crystal  space group  case  method  result
orthorhombic dichromium boride(111)  -  top layer Cr, then 2 Cr  DFT (r2SCAN)  displacement of surface chromium atoms away from the middle of the slab 0.05 angstrom
CuCr2PuO8  Cmmm  -  r2SCAN+U  atomic volume 11 A^3/atom